Computed values

compound & symmetry & functional & G_Hill [GPa] & Young's modulus E in the Hill approximation [GPa] & elastic tensor component C11 [GPa] & elastic tensor component C12 [GPa] & elastic tensor component C13 [GPa] \\
\hline
NbK2RbO4 & No. 121 & DFT-PBEsol & 8.92 & 24.41 & 52.36 & 25.35 & 29.27 \\